r2SCAN run on Ag8 Al4 Sc1 (I4/mmm) finished: plasma frequency = 4.50 eV, rms Fermi velocity = 6.14 ×10⁵ m/s, resistivity times mean free path = 15.8 ×10⁻¹⁶ Ω m², lowest plasma frequency = 4.44 eV, highest plasma frequency = 4.61 eV, resistivity times mean free path along best axis = 14.9 ×10⁻¹⁶ Ω m²
r2SCAN run on Sc6CS3 (P21/c) finished: plasma frequency = 1.67 eV, rms Fermi velocity = 1.65 ×10⁵ m/s, resistivity times mean free path = 31.3 ×10⁻¹⁶ Ω m², lowest plasma frequency = 1.39 eV, highest plasma frequency = 1.92 eV, resistivity times mean free path along best axis = 24.1 ×10⁻¹⁶ Ω m²